Formula; Space group; Method; Average of the 12 shortest interatomic distances from the Pt site [Å]
Cu2 Ir2 Pt1; C2/m, monoclinic; r2SCAN meta-GGA; 2.677